At the r2SCAN+U level, the rubidium uranium fluoride Rb5UF9 (space group Cmc21) shows a volume of 19.6 Å³ per atom.
At the PBEsol+DMFT level, the Ti-Al compound Ti3Al (space group P63/mmc) shows a largest lasting moment of a d shell in the paramagnet of 0.162 μB, a largest instantaneous moment of a d shell of 1.671 μB and a mass enhancement of the quasiparticles of 1.229.
According to r2SCAN meta-GGA, Zn3GaRhO6 (space group R3m) has a field gradient Vzz (Ga) of -2.10 ×10²¹ V/m², a field gradient's asymmetry (Ga) of 0.00, a quadrupole coupling size (Ga) of 8.68 MHz, a highest NQR line (Ga) of 4.34 MHz, a field gradient Vzz (Rh) of -3.69 ×10²¹ V/m² and a field gradient's asymmetry (Rh) of 0.00.
According to r2SCAN meta-GGA, monoclinic Cu6Sn5 (remark: without LO-TO splitting) has a highest zone-center phonon of 218 cm⁻¹.
According to r2SCAN meta-GGA, the Ga-Al compound Ga2Al5 (space group P-3m1) has a magnetic moment of 0.00 μB per atom.
According to r2SCAN meta-GGA, CaZnGa (space group Pnma) has a plasma frequency of 4.02 eV, a rms Fermi velocity of 5.40 ×10⁵ m/s, a resistivity times mean free path of 18.0 ×10⁻¹⁶ Ω m², a lowest plasma frequency of 3.46 eV, a highest plasma frequency of 4.71 eV and a resistivity times mean free path along best axis of 13.5 ×10⁻¹⁶ Ω m².
At the SevenNet-l3i5 (machine-learned potential) level, Ta2TiCN2 (space group Ama2) shows a lowest optical phonon at the zone centre (negative if imaginary) of 102.3 cm⁻¹.
At the r2SCAN meta-GGA level, the scandium iron silicide Sc2Fe3Si5 (space group P4/mnc) shows a field gradient Vzz (Sc) of 2.45 ×10²¹ V/m², a field gradient's asymmetry (Sc) of 0.48, a quadrupole coupling size (Sc) of 13.0 MHz and a highest NQR line (Sc) of 2.73 MHz.
According to r2SCAN+U, the lithium calcium plutonium oxide LiCaPuO5 (space group C2/c) has a mean Bader charge (Li) of 0.90 e, a mean Bader charge (Ca) of 1.65 e, a mean Bader charge (Pu) of 2.77 e and a mean Bader charge (O) of -1.06 e.
According to vdW-DF, ZrNb2ReS8 (space group P3m1) (remark: doubtful: a missing or small moment may come from starting with too little spin, or none) has a largest spin moment on one atom of 0.002 μB.
According to r2SCAN meta-GGA, GaAl2Sb3 (space group P31m) (remark: without LO-TO splitting) has a highest zone-center phonon of 320 cm⁻¹.
According to r2SCAN+U shifted to the HSE06 gap, the strontium molybdenum oxide Sr4MoO6 (space group C2/c) has a computed onset above band gap of 0.02 eV, an onset of direct absorption at 10 per μm of 3.67 eV, a direct absorption at 589 nm of 1.2 per μm and an efficiency of an ideal solar cell 0.5 μm thick by direct absorption of 13.6 %.